Computed values

compound, space group, system, theory, H2O adsorption energy (r2SCAN) [eV], NH3 adsorption energy (r2SCAN) [eV], E_ads(H2O) − E_ads(NH3) (r2SCAN) [eV]
HoCoNi, #74, (011) slab, r²SCAN, -0.94, -1.02, 0.076